Computed values

According to r2SCAN+rVV10, ordered Ac2Te0.5Se0.5S2 [Pmma, #51] has a ΔEf of -2.38 eV/atom. At the r2SCAN level, Cu2Cr3TaS8 [Pm, #6] shows a Cu 3d partial density of states at the Fermi level per eV per Cu atom of 0.23, a Cr 3d partial density of states at the Fermi level per eV per Cr atom of 0.10, a Ta 5d partial density of states at the Fermi level per eV per Ta atom of 0.33 and a S 3p partial density of states at the Fermi level per eV per S atom of 0.16. At the r2SCAN level, Pr4C2Cl5 [Immm, #71] shows a volume-normalised absorption cross-section of a small spherical particle in water over 400–700 nm of 11 μm²/μm³ and a volume-normalised absorption cross-section of a small spherical particle in water over 700–1350 nm of 6.0 μm²/μm³. At the r2SCAN shifted to the HSE06 gap+SOC level, PoS2 [C2/m] shows a refractive index n (λ → ∞) of 3.44, a high-frequency relative permittivity of 11.9, a real refractive index (589 nm) of 4.83, a birefringence in the long-wavelength limit of 1.156, a 589 nm birefringence of 2.588 and an E_onset (direct absorption, α = 1/μm) of 1.37 eV. According to r2SCAN, CaCu4SbAs [Cmmm, #65] (at 3 GPa) has a lattice parameter a of 10.52 Å, a b-axis lattice constant of 10.85 Å, a c of 4.006 Å, a calculated density of 7.135 g/cm3, a nearest-neighbor distance averaged over all atoms of 2.554 Å and a minimum distance from Cu to its nearest neighbors of 2.427 Å. According to r2SCAN+rVV10 with HSE06 band edges, a Si substitutional on Ga (Si_Ga) in Ga2TeS2 [Cc, #9] (site 4a at 0 0.07 0, in the growth that favours it most) (remark: further charges may be stable) has an E_f(q = +1, EF = E_VBM) of -0.47 eV and an E_f(q = -1, EF = E_VBM) of 3.62 eV. At the r2SCAN+rVV10 level, Th3BSe2 [C2/m, #12] shows a volume of 25.1 A^3/atom. According to r2SCAN+rVV10, the (11-20) face of Sc7CBr12 [R3, #146] (Br-terminated, with Br and Br beneath, from the bulk band edges) has a conduction band minimum below the vacuum level of 4.04 eV. According to r2SCAN, Ti6IrGa5 [Immm, #71] has a single-crystal elastic constant C44 of 101 GPa, a single-crystal elastic constant C55 of 57.7 GPa and a single-crystal elastic constant C66 of 109 GPa. According to r2SCAN+rVV10, K3NpTi2Se6 [C2/m, #12] has a volume of 26.1 A^3/atom. According to r2SCAN+rVV10, a neutral Sb vacancy (V_Sb) in La6ZnSb2 [P-62m, #189] (Sb-rich) has a formation energy before geometry optimization of 4.36 eV and a ΔM_net of -0.6 μ_B. According to r2SCAN, Sr3MgGe2 [Ibam] has a Mg–Ge nearest-neighbor distance of 2.87 Å and a Sr–Ge nearest-neighbor distance of 3.15 Å. At the r2SCAN level, Ta2Pd [Fmmm, #69] shows a volume of 16.7 A^3/atom. At the r2SCAN+rVV10 level, K2HgSnSe4 [I-42m, #121] (at 300 K) shows a κL,a of 0.57 W/(m·K), a lattice thermal conductivity along the b axis of 0.57 W/(m·K) and a κL along c of 1.2 W/(m·K). At the r2SCAN level, La3O4Br [Cmcm, #63] (at 300 K) shows a 3rd-order/2nd-order force ratio in percent for thermal displacements with classical statistics of 15, a four-phonon percentage of the total scattering rate of heat-carrying phonons of 13 and a 100 × κC/(κP + κC) of 7. According to r2SCAN+rVV10, NbPd2Te3 [P21/m, #11] has an incompressibility of 38 GPa.